r2SCAN with HSE06 band edges gives H in an interstitial position (Hᵢ) in monoclinic ReNa₃Rb₂O₆ (space group C2/m, monoclinic) (under the most favorable growth conditions for the defect) (remark: further charges may be stable) a formation energy with the Fermi level at midgap of -0.31 eV.

r2SCAN with HSE06 band edges predicts that substitutional Si on the N site (SiN) in alpha-phosphorus(V) nitride (space group C2/c, monoclinic) (8f site at (0.14, 0.36, 0.9), in equilibrium with the host's decomposition products) has a formation energy with the Fermi level at midgap of 5.97 eV.

r2SCAN with HSE06 band edges predicts that substitutional F on the S site (FS) in orthorhombic iridium sesquisulfide (Ir₂S₃) (space group Pbcn, orthorhombic) (Wyckoff position 4c at (0, 0.55, 0.25), growth conditions giving the defect its lowest formation energy) (remark: further charges may be stable) has a formation energy with the Fermi level at midgap of 1.04 eV.

r2SCAN with HSE06 band edges gives Sn on In's site in chalcopyrite CuInS2 (space group I-42d) (in the growth that favours it most) a formation energy with the Fermi level at midgap of 0.28 eV.